DFT results

We ran r²SCAN+SOC on free holes in β-TeO₂ (Pbca, no. 61) and found that its max. power factor/τ (T = 300 K) is 4.7 ×10¹⁰ W/(m K² s), its max. power factor/τ (T = 600 K) is 13 ×10¹⁰ W/(m K² s) and its max. power factor/τ (T = 900 K) is 20 ×10¹⁰ W/(m K² s). We ran r²SCAN+SOC on free holes in Mg₅CdS₆ (C2/m, no. 12) and found that its maximum S²σ/τ at 300 K for abs(S) ≥ 100 μV/K is 24 ×10¹⁰ W/(m K² s). When free carriers (electrons) in HfS₃ (P2₁/m, no. 11) is calculated with HSE06+SOC, the maximum S²σ/τ at 900 K for abs(S) ≥ 100 μV/K is 30 ×10¹⁰ W/(m K² s). When free holes in ZnInGaTe₄ (I4̄, no. 82) is calculated with HSE06+SOC, the max. power factor/τ (T = 300 K) is 6.0 ×10¹⁰ W/(m K² s), the max. power factor/τ (T = 600 K) is 19 ×10¹⁰ W/(m K² s) and the max. power factor/τ (T = 900 K) is 35 ×10¹⁰ W/(m K² s). We ran r²SCAN+SOC on free carriers (electrons) in Ba₂BiSbS₅ (Cmc2₁, no. 36) (remark: The undoped crystal's own electrons and holes change the coefficient by 10 μV/K or more up to 10¹⁹ per cm³ at 300 K, up to 10²⁰ at 600 K and up to 10²⁰ at 900 K, and the second set's often at heavier doping and lower temperature too. Those values, of which some even have their sign reversed, hang on the gap, and on giving electrons and holes the same relaxation time. r2SCAN can close a real gap. HSE06 gives these bands a gap of 0.22 eV) and found that its max. power factor/τ (T = 300 K) is 2.8 ×10¹⁰ W/(m K² s), its max. power factor/τ (T = 600 K) is 8.2 ×10¹⁰ W/(m K² s) and its max. power factor/τ (T = 900 K) is 12 ×10¹⁰ W/(m K² s). When electrons in BaCu2P2S6 (P-1) is calculated with HSE06+SOC, the max. power factor/τ (T = 300 K) is 13 ×10¹⁰ W/(m K² s), the max. power factor/τ (T = 600 K) is 31 ×10¹⁰ W/(m K² s) and the max. power factor/τ (T = 900 K) is 42 ×10¹⁰ W/(m K² s). When free carriers (electrons) in Ag₂HgSnTe₂Se₂ (C2, no. 5) is calculated with r²SCAN+SOC (remark: The undoped crystal's own electrons and holes change the coefficient by 10 μV/K or more up to 10¹⁸ per cm³ at 300 K, up to 10¹⁹ at 600 K and up to 10¹⁹ at 900 K, and the second set's often at heavier doping and lower temperature too. Those values hang on the gap, and on giving electrons and holes the same relaxation time. r2SCAN usually makes a gap too narrow. HSE06 gives these bands a gap of 0.32 eV), the maximum S²σ/τ at 300 K for abs(S) ≥ 100 μV/K is 0.85 ×10¹⁰ W/(m K² s) and the maximum S²σ/τ at 600 K for abs(S) ≥ 100 μV/K is 12 ×10¹⁰ W/(m K² s). We ran HSE06+SOC on electrons in BaZnSn2F8 (P-1) and found that its maximum S²σ/τ at 300 K for abs(S) ≥ 100 μV/K is 18 ×10¹⁰ W/(m K² s). We ran r²SCAN+SOC on free holes in MgAl₂O₄ (Cmcm, no. 63) and found that its max. power factor/τ (T = 300 K) is 18 ×10¹⁰ W/(m K² s), its max. power factor/τ (T = 600 K) is 39 ×10¹⁰ W/(m K² s) and its max. power factor/τ (T = 900 K) is 52 ×10¹⁰ W/(m K² s). We ran HSE06+SOC on holes in Ba2Pt3O8 (C2/m) and found that its max. power factor/τ (T = 300 K) is 6.8 ×10¹⁰ W/(m K² s), its max. power factor/τ (T = 600 K) is 15 ×10¹⁰ W/(m K² s) and its max. power factor/τ (T = 900 K) is 18 ×10¹⁰ W/(m K² s). When free carriers (electrons) in ordered Mg₂Sn₀.₅Ge₀.₅ (R3̄m, no. 166) is calculated with r²SCAN+SOC (remark: The undoped crystal's own electrons and holes change the coefficient by 10 μV/K or more up to 10¹⁹ per cm³ at 300 K, up to 10¹⁹ at 600 K and up to 10²⁰ at 900 K, and the second set's often at heavier doping and lower temperature too. Those values hang on the gap, and on giving electrons and holes the same relaxation time. r2SCAN usually makes a gap too narrow. HSE06 gives these bands a gap of 0.13 eV), the maximum S²σ/τ at 300 K for abs(S) ≥ 100 μV/K is 9.3 ×10¹⁰ W/(m K² s) and the maximum S²σ/τ at 600 K for abs(S) ≥ 100 μV/K is 57 ×10¹⁰ W/(m K² s). When free holes in cubic Rb₂TiF₆ is calculated with r²SCAN+SOC (remark: The holes are so heavy that they may hop rather than move in bands, which the calculation assumes), the max. power factor/τ (T = 300 K) is 14 ×10¹⁰ W/(m K² s), the max. power factor/τ (T = 600 K) is 11 ×10¹⁰ W/(m K² s) and the max. power factor/τ (T = 900 K) is 9.2 ×10¹⁰ W/(m K² s). When free carriers (electrons) in LaNbO₄ (P2/c, no. 13) is calculated with HSE06+SOC, the max. power factor/τ (T = 300 K) is 10 ×10¹⁰ W/(m K² s), the max. power factor/τ (T = 600 K) is 21 ×10¹⁰ W/(m K² s) and the max. power factor/τ (T = 900 K) is 26 ×10¹⁰ W/(m K² s). When free holes in BiScSe₃ (P2₁/m, no. 11) is calculated with r²SCAN+SOC (remark: The undoped crystal's own electrons and holes change the coefficient by 10 μV/K or more up to 10¹⁸ per cm³ at 600 K and up to 10¹⁹ at 900 K, and the second set's often at heavier doping and lower temperature too. Those values hang on the gap, and on giving electrons and holes the same relaxation time. r2SCAN usually makes a gap too narrow. HSE06 gives these bands a gap of 0.84 eV), the max. power factor/τ (T = 300 K) is 5.6 ×10¹⁰ W/(m K² s), the max. power factor/τ (T = 600 K) is 11 ×10¹⁰ W/(m K² s) and the max. power factor/τ (T = 900 K) is 18 ×10¹⁰ W/(m K² s). We ran HSE06+SOC on electrons in AlSiP (P3m1) and found that its maximum S²σ/τ at 600 K for abs(S) ≥ 100 μV/K is 34 ×10¹⁰ W/(m K² s). When free holes in Sr₃In₂O₆ (I4/mmm, no. 139) is calculated with HSE06+SOC, the max. power factor/τ (T = 300 K) is 9.4 ×10¹⁰ W/(m K² s), the max. power factor/τ (T = 600 K) is 21 ×10¹⁰ W/(m K² s) and the max. power factor/τ (T = 900 K) is 33 ×10¹⁰ W/(m K² s).